| compound | space group | theory | result |
|---|---|---|---|
| rhombohedral Na2SrAg2Sb2 | R-3m | r²SCAN+rVV10 | volume of the conventional unit cell (hexagonal axes, 21 atoms) 548.3 Å³ |
| hexagonal Cd4SO3 | P6_3mc | PET-MAD-S 1.6 (machine-learned potential) | unit cell volume 290.0 Å³; number of formula units Z 2 |
| hexagonal La6RuBi2 | P-62m | r²SCAN+rVV10 | unit cell volume (9 atoms) 286.5 Å³; volume per atom 31.83 Å³ |
| AgCu2Al2 | Cm | DFT-PBEsol | unit cell volume (10 atoms) 137.4 Å³ |